According to BEEF-vdW, on RPBE's structures, the (001) surface of SrLa2Sb2Se3 (P4/nmm) (slab: large) has a BEEF-vdW oxygen adsorption energy E_ads of 0.66 eV.